DFT results

- (010) monoclinic HgGeSe surface (P21/m), 4.0 Å film: HSE06+BSE electron–hole binding energy of the lowest direct excitonic state 0.663 eV
- Ba4IrAg3 (Pm): r2SCAN meta-GGA barium 5d density of states at the Fermi energy per eV per barium atom 0.70, iridium 5d density of states at the Fermi energy per eV per iridium atom 0.39, silver 4d density of states at the Fermi energy per eV per silver atom 0.025